Simulation summary

Calculations on PrRu2B2 in Fddd with DFT-r2SCAN yield a plasma energy ħω_p of 2.84 eV, a r.m.s. Fermi speed of 3.33 ×10⁵ m/s, a ρ0 × λ of 23.0 ×10⁻¹⁶ Ω m², a lowest free-carrier plasma energy of 2.12 eV, a highest plasma frequency ωp in any direction of 3.19 eV and a ρ × λ (best axis) of 20.1 ×10⁻¹⁶ Ω m².
With DFT-r2SCAN, we obtain for Ca2NiAl3 in R-3m a plasma energy ħω_p of 4.75 eV, a r.m.s. Fermi speed of 5.94 ×10⁵ m/s, a ρ0 × λ of 13.6 ×10⁻¹⁶ Ω m², a lowest free-carrier plasma energy of 4.48 eV, a highest plasma frequency ωp in any direction of 4.88 eV and a ρ × λ (best axis) of 13.1 ×10⁻¹⁶ Ω m².
With r2SCAN+U, we obtain for PaNp2O6 in Immm a plasma energy ħω_p of 1.19 eV, a r.m.s. Fermi speed of 1.65 ×10⁵ m/s, a ρ0 × λ of 58.9 ×10⁻¹⁶ Ω m², a lowest free-carrier plasma energy of 0.02 eV, a highest plasma frequency ωp in any direction of 1.96 eV and a ρ × λ (best axis) of 21.4 ×10⁻¹⁶ Ω m².
Calculations on CaHfNbIr2 in I-4m2 with DFT-r2SCAN yield a plasma energy ħω_p of 3.39 eV, a r.m.s. Fermi speed of 4.24 ×10⁵ m/s, a ρ0 × λ of 19.1 ×10⁻¹⁶ Ω m², a lowest free-carrier plasma energy of 3.32 eV, a highest plasma frequency ωp in any direction of 3.51 eV and a ρ × λ (best axis) of 16.8 ×10⁻¹⁶ Ω m².
With r2SCAN+rVV10, we obtain for SrSb3Se6 in P21/m a plasma energy ħω_p of 1.34 eV, a r.m.s. Fermi speed of 2.58 ×10⁵ m/s, a ρ0 × λ of 74.6 ×10⁻¹⁶ Ω m², a lowest free-carrier plasma energy of 0.68 eV, a highest plasma frequency ωp in any direction of 1.74 eV and a ρ × λ (best axis) of 46.0 ×10⁻¹⁶ Ω m².
With DFT-r2SCAN, we obtain for TiNbNi2 in P4/mmm a plasma energy ħω_p of 5.23 eV, a r.m.s. Fermi speed of 4.27 ×10⁵ m/s, a ρ0 × λ of 8.23 ×10⁻¹⁶ Ω m², a lowest free-carrier plasma energy of 3.43 eV, a highest plasma frequency ωp in any direction of 5.92 eV and a ρ × λ (best axis) of 6.31 ×10⁻¹⁶ Ω m².
Calculations on YNiCu2Ga4 in R-3m with DFT-r2SCAN yield a plasma energy ħω_p of 5.52 eV, a r.m.s. Fermi speed of 7.05 ×10⁵ m/s, a ρ0 × λ of 11.8 ×10⁻¹⁶ Ω m², a lowest free-carrier plasma energy of 3.87 eV, a highest plasma frequency ωp in any direction of 6.18 eV and a ρ × λ (best axis) of 9.58 ×10⁻¹⁶ Ω m².
Calculations on LaTaVGe2 in I-4m2 with DFT-r2SCAN yield a plasma energy ħω_p of 1.75 eV, a r.m.s. Fermi speed of 2.11 ×10⁵ m/s, a ρ0 × λ of 40.0 ×10⁻¹⁶ Ω m², a lowest free-carrier plasma energy of 1.33 eV, a highest plasma frequency ωp in any direction of 1.92 eV and a ρ × λ (best axis) of 35.8 ×10⁻¹⁶ Ω m².
With DFT-r2SCAN, we obtain for SrTaO3 in Pnma a plasma energy ħω_p of 4.94 eV, a r.m.s. Fermi speed of 7.28 ×10⁵ m/s, a ρ0 × λ of 14.8 ×10⁻¹⁶ Ω m², a lowest free-carrier plasma energy of 4.91 eV, a highest plasma frequency ωp in any direction of 4.97 eV and a ρ × λ (best axis) of 14.6 ×10⁻¹⁶ Ω m².
Calculations on Sc2Mg2Ir4B in I4/mmm with DFT-r2SCAN yield a plasma energy ħω_p of 3.55 eV, a r.m.s. Fermi speed of 5.52 ×10⁵ m/s, a ρ0 × λ of 24.4 ×10⁻¹⁶ Ω m², a lowest free-carrier plasma energy of 2.15 eV, a highest plasma frequency ωp in any direction of 5.34 eV and a ρ × λ (best axis) of 12.1 ×10⁻¹⁶ Ω m².
With DFT-r2SCAN, we obtain for Sc5Mg3 in Cmmm a plasma energy ħω_p of 2.27 eV, a r.m.s. Fermi speed of 2.05 ×10⁵ m/s, a ρ0 × λ of 20.7 ×10⁻¹⁶ Ω m², a lowest free-carrier plasma energy of 2.14 eV, a highest plasma frequency ωp in any direction of 2.35 eV and a ρ × λ (best axis) of 19.4 ×10⁻¹⁶ Ω m².
Calculations on CaPtP in P213 with DFT-r2SCAN yield a plasma energy ħω_p of 1.26 eV, a r.m.s. Fermi speed of 2.65 ×10⁵ m/s and a ρ0 × λ of 90.9 ×10⁻¹⁶ Ω m².